DFT results

Q: What does the study of doping limits (r²SCAN, against HSE06's band edges) give for gahnite (zinc aluminate)?
A: The p-type doping limit above the valence-band top is 1.80 eV and the n-type doping limit below the conduction-band bottom is 0.60 eV.

Task: estimate the the study of doping limits (r²SCAN, against HSE06's band edges) result for orthorhombic CsCuThTe3 [Cmcm, no. 63].
Answer: p-type doping limit above the valence-band top -0.54 eV and n-type doping limit below the conduction-band bottom 0.31 eV

Q: What does the study of doping limits (r²SCAN+rVV10, against HSE06's band edges) give for cubic Cs2CaSnCl6 [Fm-3m, no. 225]?
A: The p-type doping limit above the valence-band top is 1.07 eV.

Q: What does the study of doping limits (r²SCAN+rVV10, against HSE06's band edges) give for orthorhombic CaSc2Se4 [Pnma, no. 62]?
A: The p-type doping limit above the valence-band top is -0.41 eV and the n-type doping limit below the conduction-band bottom is -0.09 eV.